Simulation summary

At the DFT (PBEsol) level, BaTlSe6I in P-6m2 shows a volume of the conventional unit cell (Z = 1) of 301.0 Å³.